Simulation summary

HSE06+D3(BJ) gives C₁₄H₈N₂ (space group P2₁) (remark: doubtful: this method may have relaxed the cell to another structure than the given one) a cell volume of 496.4 Å³ and a number of formula units Z of 2.
PBEsol+U predicts that the Eu-Mg-Au compound EuMg₂Au (space group Cmcm) has a cell volume (Z = 4) of 391.6 Å³.
r2SCAN+rVV10 predicts that the scandium arsenide Sc₂As (space group P4/nmm) has a cell volume V (Z = 2) of 118.4 Å³.
PET-OMAD-S (machine-learned potential) gives Pb₅ZnSe₂Te₄ (space group P3m1) a unit cell volume of 462.3 Å³, a number of formula units Z of 1 and a volume per atom of 38.52 Å³.
PBEsol predicts that the scandium indium oxide ScInO₃ (space group Cc) has a unit-cell volume of 472.1 Å³ and a number of atoms in the cell of 40.
PBE predicts that Mg8S7Se (space group P3m1) has a unit cell volume of 376.2 Å³ and a number of formula units Z of 1.
PBEsol predicts that alpha-Ti has a volume of the unit cell of 33.44 Å³ and a number of atoms in the cell of 2.
PBEsol predicts that ZnInGaSnN4 (space group Pm) has a unit cell volume of 107.4 Å³, a number of formula units Z of 1 and a volume per atom of 13.42 Å³.
r2SCAN+rVV10 gives LiLuP₂Se₆ (space group P3̄1c) a unit cell volume (20 atoms) of 493.2 Å³.
rev-vdW-DF2 gives Y2CBr2 (space group C2/m) a volume of the unit cell of 234.9 Å³ and a number of atoms in the cell of 10.
HSE06+D3 gives PbSb3OSe3SF (space group C2/m) a cell volume (Z = 4) of 901.6 Å³.
PBEsol gives CdAg (space group Pm-3m) a unit cell volume of 36.10 Å³ and a number of formula units Z of 1.
HSE06 predicts that LiScSTe (space group P3m1) has a cell volume V of 95.20 Å³ and a number of formula units Z of 1.
PBE predicts that wolframite-type ScNbO₄ (space group P2/c) has a volume of the conventional unit cell (Z = 2) of 142.7 Å³.
r2SCAN predicts that SrHgS2 (space group Pnma) has a cell volume V (16 atoms) of 419.2 Å³.
PET-OMat-S+D3(BJ) (machine-learned potential) gives B20 OsSi a cell volume of 106.7 Å³ and a number of formula units Z of 4.
r2SCAN gives Li2MgNi3O8 (space group R-3m) a volume of the unit cell (hexagonal axes, Z = 3) of 394.4 Å³ and a volume per atom of 9.390 Å³.
PBEsol gives ScTi3Co8 (space group R3m) a unit-cell volume (hexagonal axes, 36 atoms) of 431.3 Å³ and a volume per atom of 11.98 Å³.
r2SCAN predicts that the vanadium chromium carbide VCr₂C₂ (space group Cmcm) has a conventional cell volume (20 atoms) of 190.6 Å³.
vdW-DF-cx gives Ti2Cl3I3 (space group Pm) a cell volume of 240.2 Å³ and a number of formula units Z of 1.
PBE gives Sr2HfSnO6 (space group C2/m) a volume of the conventional unit cell (Z = 2) of 275.5 Å³ and a volume per atom of 13.77 Å³.
r2SCAN gives the barium copper antimonide BaCu₂Sb₂ (space group I4/mmm) a unit cell volume of 242.4 Å³ and a number of atoms in the cell of 10.
vdW-DF3-opt1 predicts that YScIn2N4 (space group P4mm) has a volume of the unit cell of 102.3 Å³ and a number of atoms in the cell of 8.
MS2 gives the yttrium scandium aluminum oxide Y₂ScAlO₆ (space group P6̄m2) a unit cell volume (Z = 1) of 126.5 Å³.